DFT results

| Compound | Symmetry | Case | Method | Result |
|---|---|---|---|---|
| monoclinic CrBr2Cl | C2/m, #12 | - | r²SCAN+U+rVV10 | magnetisation 0.34 T |
| cubic Ra2ScAmO6 | Fm-3m, #225 | - | r²SCAN | sizes of spin moments (with spin-orbit coupling, Am) 3.77 μB |
| tetragonal BaAgInGe2 | I-4m2, #119 | (112) facet, outermost layer Ge, subsurface BaAgIn | r²SCAN | outer atoms move out from slab middle (Ge) -0.09 Å |
| Lu2CoRu3 | R-3m | (01-12) surface | r²SCAN | work function 3.68 eV |